When Mn2ZnAs2 (P-3m1) is calculated with rev-vdW-DF2, the cell volume (Z = 1) is 87.90 Å³. When ordered MgS0.25Se0.75 (Cc) is calculated with MACE-MPA-0 (machine-learned potential), the unit cell volume (32 atoms) is 838.9 Å³. We ran r2SCAN+D3(BJ) on Pt5Zn3 (R-3m) and found that its unit cell volume (hexagonal axes, 24 atoms) is 345.5 Å³. When TaZr2C3 (I4/mmm) is calculated with DFT (PBEsol), the unit cell volume (Z = 2) is 144.9 Å³ and the volume per atom is 12.08 Å³. When HfMoSb4 (Cm) is calculated with PET-MAD-S 1.6 (machine-learned potential), the cell volume is 278.1 Å³ and the number of formula units Z is 2. We ran r2SCAN+rVV10 on K2Mo3S3 (P-6m2) and found that its unit cell volume is 350.9 Å³ and its number of formula units Z is 2. We ran DFT (r2SCAN) on TiNi2Si2 (I4/mmm) and found that its unit cell volume (10 atoms) is 127.3 Å³. When SrCaMg5Ag (Pm) is calculated with PET-OMat-S (machine-learned potential), the conventional cell volume (Z = 1) is 217.3 Å³.